{"compound": "intermetallic Hf₄NbZn₅", "space_group": "P4/mmm, No. 123", "method": "r2SCAN", "resistivity times mean free path along worst axis [×10⁻¹⁶ Ω m²]": 50.7}
{"compound": "InTi₄Se₈ (indium titanium selenide)", "space_group": "R3̄m, No. 166", "method": "r²SCAN+rVV10", "reflectance (450 nm) [%]": 26, "reflectance (550 nm) [%]": 30, "reflectance (633 nm) [%]": 40, "reflectance (650 nm) [%]": 41}
{"compound": "CaLa5Ir4", "space_group": "C2/m", "method": "r2SCAN", "remark": "metallic, and in good metals electrons carry most of the heat", "bulk over shear modulus": 3.65, "longitudinal sound speed [km/s]": 3.25, "transverse sound speed [km/s]": 1.45, "mean sound speed [km/s]": 1.64, "Debye temperature [K]": 163, "minimum lattice thermal conductivity [W/(m K)]": 0.38}
{"compound": "intermetallic SrPd₂Sn₂", "space_group": "C2/m, No. 12", "method": "r2SCAN", "reflectance (450 nm) [%]": 39, "reflectance (550 nm) [%]": 59, "reflectance (633 nm) [%]": 59, "reflectance (650 nm) [%]": 59}